Simulation summary

Formula & Symmetry & Method & Result \\
\hline
eta-AuSn4 & Ccce & PET-MAD-S 1.6 (machine-learned potential) & cell volume V (Z = 4) 511.7 Å³; volume per atom 25.58 Å³ \\
Au2RuBr6 & R-3 & rev-vdW-DF2 & cell volume V (hexagonal axes, Z = 3) 688.0 Å³; volume per atom 25.48 Å³ \\
Lu2Os2Si2C & C2/m & r2SCAN & cell volume V (Z = 2) 225.7 Å³; volume per atom 16.12 Å³ \\
Sn3Te4 & R-3m & r2SCAN+rVV10 & cell volume V (hexagonal axes, Z = 3) 670.5 Å³; volume per atom 31.93 Å³ \\
Nb6InBi & Pm-3 & r2SCAN & cell volume V (8 atoms) 151.8 Å³; volume per atom 18.98 Å³ \\
Zn2NiO3 & P-3m1 & rigid-ion Morse (force field) & cell volume V 54.60 Å³; number of atoms in the cell 6 \\
MgScCuZn & F-43m & WC & cell volume V 260.7 Å³; number of atoms in the cell 16 \\
Li2GeTe3 & Imm2 & HSE06 & cell volume V 362.1 Å³; number of atoms in the cell 12; volume per atom 30.18 Å³ \\
Ca2Zn2S3Se & P3m1 & PBEsol & cell volume V 202.8 Å³; number of formula units Z 1 \\
GeP2S & Pmn21 & r2SCAN+rVV10 & cell volume V (8 atoms) 169.9 Å³ \\
KLiHfN2 & P-4m2 & PET-OMat-S (machine-learned potential) & cell volume V 87.64 Å³; number of atoms in the cell 5 \\
GaAl3AsP2Sb & Amm2 & HISS & cell volume V 365.5 Å³; number of formula units Z 2 \\
Sr2AgAuCu2Si4 & C222 & vdW-DF-cx & cell volume V (Z = 2) 368.1 Å³ \\
Ge2SiN4 & Cc & PBE & cell volume V (Z = 4) 309.8 Å³ \\
CoPt5 & P4/mmm & EAM (force field) & cell volume V 85.95 Å³; number of atoms in the cell 6 \\
LiNiSb & P63/mmc & r2SCAN & cell volume V 208.2 Å³; number of atoms in the cell 12; volume per atom 17.35 Å³ \\